Computed values

LuN2Ta (P63/mmc, No. 194) by mBEEF → unit cell volume 91.88 Å³, number of formula units Z 2